DFT results

When Au2Cs2Si (space group C2/c, monoclinic) is calculated with DFT-r2SCAN, the E_above_hull is 158 meV atom⁻¹, the cohesive energy (E_coh) is 2.77 eV per atom, the Fermi-level density of states is 0.30 per eV per atom, the band value of the electronic specific heat coefficient is 3.50 mJ/(mol K²), the ρ is 6.57 g/cm3 and the SOC-corrected formation energy is -0.197 eV per atom.

We ran r2SCAN+rVV10 on amorphous Al45Y24Si19Hf12 oxynitride with 19% N (remark: a learned potential made the glass) and found that its vibrational entropy at 300 K is 1.92 k_B per atom and its zero-point energy is 84.2 meV atom⁻¹.

When SrIrPdGaSn (space group P4/nmm) is calculated with DFT-r2SCAN, the E_above_hull is 47 meV atom⁻¹, the cohesive energy (E_coh) is 4.49 eV per atom, the Fermi-level density of states is 0.53 per eV per atom, the band value of the electronic specific heat coefficient is 6.25 mJ/(mol K²), the ρ is 8.99 g/cm3 and the SOC-corrected formation energy is -0.649 eV per atom.

We ran r2SCAN+U on BiCu3Ni4O12 (space group Im-3, cubic) and found that its E_above_hull is 56 meV atom⁻¹, its Fermi-level density of states is 0.18 per eV per atom, its band value of the electronic specific heat coefficient is 8.4 mJ/(mol K²), its ρ is 7.25 g/cm3 and its SOC-corrected formation energy is -0.841 eV per atom.

We ran r2SCAN+rVV10, harmonic, at constant volume on BiCuTe2 (space group P3m1, trigonal) and found that its molar heat capacity at constant volume at 298 K (harmonic, r²SCAN) is 97.6 J/(mol K).

When AgGaGeSe4 (space group I-4, tetragonal) is calculated with r2SCAN+rVV10, the CV,m at 50 K is 67.2 J/(mol K), the CV,m at 100 K is 118.3 J/(mol K), the CV,m at 200 K is 155.4 J/(mol K), the CV,m at 298 K is 165.2 J/(mol K), the CV,m at 600 K is 172.2 J/(mol K) and the CV,m at 1000 K is 173.6 J/(mol K).

When Pt14VW (space group P4/mmm, tetragonal) is calculated with DFT-r2SCAN, the E_above_hull is 24 meV atom⁻¹, the cohesive energy (E_coh) is 6.01 eV per atom, the Fermi-level density of states is 0.95 per eV per atom, the band value of the electronic specific heat coefficient is 36.0 mJ/(mol K²), the ρ is 20.32 g/cm3 and the SOC-corrected formation energy is -0.227 eV per atom.

When FeNi3O12Y4 (space group P-1, triclinic) is calculated with r2SCAN+U, the E_above_hull is 4 meV atom⁻¹, the Fermi-level density of states is 0.12 per eV per atom, the band value of the electronic specific heat coefficient is 5.8 mJ/(mol K²) and the ρ is 5.98 g/cm3.

When CoNi4Pd3 (space group P4/mmm, tetragonal) is calculated with PBEsol+DMFT, the Sommerfeld coefficient is 149.36 mJ/(mol K²).

We ran DFT-r2SCAN on Li3Sc3Se8Zr (space group R-3m, rhombohedral) and found that its CV,m at 50 K is 105 J/(mol K), its CV,m at 100 K is 243 J/(mol K), its CV,m at 200 K is 332 J/(mol K), its CV,m at 298 K is 354 J/(mol K), its CV,m at 600 K is 369 J/(mol K) and its CV,m at 1000 K is 372 J/(mol K).

When Ba2Au3In (space group Fmmm) is calculated with DFT-r2SCAN, the E_above_hull is 58 meV atom⁻¹, the cohesive energy (E_coh) is 3.51 eV per atom, the Fermi-level density of states is 0.65 per eV per atom, the band value of the electronic specific heat coefficient is 9.24 mJ/(mol K²), the ρ is 9.09 g/cm3 and the SOC-corrected formation energy is -0.714 eV per atom.

We ran PBEsol+DMFT on B2 RuAl (space group Pm-3m) and found that its Sommerfeld coefficient is 4.694 mJ/(mol K²).

When Fe2Nb (space group Fd-3m, cubic) is calculated with DFT-r2SCAN, the E_above_hull is 8 meV atom⁻¹, the cohesive energy (E_coh) is 5.27 eV per atom, the Fermi-level density of states is 1.07 per eV per atom, the band value of the electronic specific heat coefficient is 7.59 mJ/(mol K²) and the ρ is 8.29 g/cm3.

When Br4OOsTl (space group C2/m, monoclinic) is calculated with r2SCAN+rVV10, the E_above_hull is 0.0 meV atom⁻¹, the cohesive energy (E_coh) is 3.47 eV per atom, the Fermi-level density of states is 0.36 per eV per atom, the band value of the electronic specific heat coefficient is 5.88 mJ/(mol K²), the ρ is 7.11 g/cm3 and the SOC-corrected formation energy is -0.645 eV per atom.

We ran DFT-r2SCAN on ScY3 (space group P6_3/mmc, hexagonal) and found that its E_above_hull is 23 meV atom⁻¹, its cohesive energy (E_coh) is 4.07 eV per atom, its Fermi-level density of states is 0.86 per eV per atom, its band value of the electronic specific heat coefficient is 8.12 mJ/(mol K²) and its ρ is 4.12 g/cm3.

We ran DFT-r2SCAN on AuIn4Ni2 (space group R-3m, rhombohedral) and found that its E_above_hull is 88 meV atom⁻¹, its cohesive energy (E_coh) is 3.36 eV per atom, its Fermi-level density of states is 0.44 per eV per atom, its band value of the electronic specific heat coefficient is 7.35 mJ/(mol K²), its ρ is 9.32 g/cm3 and its SOC-corrected formation energy is -0.179 eV per atom.